Calculated properties

Q: What does SevenNet-0 (machine-learned potential) give for Zr<sub>4</sub>H<sub>3</sub>F (space group #121)?
A: The unit cell volume (16 atoms) is 219.5 Å³.

Task: estimate the DFT-r2SCAN result for Mg<sub>2</sub>BeO<sub>3</sub> (space group #31).
Answer: unit cell volume 614.2 Å³ and number of atoms in the cell 72

Task: estimate the DFT-PBEsol result for TiV<sub>5</sub>Cr<sub>2</sub> (space group #139).
Answer: unit cell volume 204.5 Å³ and number of atoms in the cell 16

Q: What does DFT-PBE give for TiPtSi2 (space group Pmn21)?
A: The unit cell volume is 124.2 Å³ and the number of formula units Z is 2.

Q: What does DFT-r2SCAN give for layered perovskite K<sub>2</sub>MnF<sub>4</sub>?
A: The unit cell volume (14 atoms) is 227.7 Å³.

Q: What does rev-vdW-DF2 give for CaGe<sub>2</sub>P<sub>2</sub> (space group #166)?
A: The unit cell volume (hexagonal axes) is 312.2 Å³ and the number of formula units Z is 3.

Task: estimate the DFT-PBE result for CdMnTe2 (space group R3m) (remark: not the ground state).
Answer: unit cell volume (hexagonal axes, 12 atoms) 409.0 Å³

Task: estimate the DFT-PBEsol result for YSc3InN5 (space group R3m).
Answer: unit cell volume (hexagonal axes) 362.2 Å³ and number of formula units Z 3